## Ga3Ge2InS8 [C222, No. 21]
DFT-PBE results
cell volume V: 557.7 Å³
number of formula units Z: 2
volume per atom: 19.92 Å³

## As2BiLu3 [P-3m1, No. 164]
DFT-HSE06 results
unit cell volume: 151.3 Å³
number of formula units Z: 1

## B2Ru5W3 [P4/mbm, No. 127]
DFT-r2SCAN results
unit cell volume: 256.2 Å³
number of formula units Z: 2

## hexagonal Pd2Si
DFT-r2SCAN results
unit cell volume: 127.0 Å³
number of atoms in the cell: 9

## Ba2MgInAu4Zn4 [C2/m]
MACE-MPA-0 (machine-learned potential) results
unit cell volume (Z = 2): 559.9 Å³

## Cr2Na2NpS6 [C2/m, No. 12]
DFT-r2SCAN results
unit cell volume: 463.8 Å³
number of formula units Z: 2
volume per atom: 21.08 Å³

## O7Sr3V2 [I4/mmm, No. 139]
r2SCAN+U results
cell volume: 598.6 Å³
number of formula units Z: 4
volume per atom: 12.47 Å³

## CLa2Li2S2 [R-3m, No. 166]
DFT-PBE results
unit-cell volume (hexagonal axes): 423.4 Å³
number of formula units Z: 3

## CNV6 [C2, No. 5]
DFT-r2SCAN results
unit cell volume (16 atoms): 183.2 Å³
volume per atom: 11.45 Å³

## Ni3Si [Pm-3m]
GFN1-xTB (tight binding) results
unit cell volume (Z = 1): 50.63 Å³

## AgCu3I4 [R3m, No. 160]
DFT-r2SCAN results
unit cell volume (hexagonal axes): 698.6 Å³
number of atoms in the cell: 24

## Cu2Ru [I4/mmm, No. 139]
SevenNet-0 (machine-learned potential) results
cell volume V: 76.16 Å³
number of atoms in the cell: 6

## Cl2InTl [P213, No. 198]
r2SCAN+rVV10 results
unit-cell volume (Z = 16): 1848 Å³

## Nb3Sb [Pm-3n]
OFR2 results
cell volume V: 144.6 Å³
number of atoms in the cell: 8

## GaNbO5Sr [C2/c, No. 15]
DFT-HSE06 results
volume of the conventional unit cell (32 atoms): 437.4 Å³
volume per atom: 13.67 Å³

## Au3CuSn4 [P-3m1, No. 164]
DFT-PBE results
volume of the unit cell (Z = 1): 181.2 Å³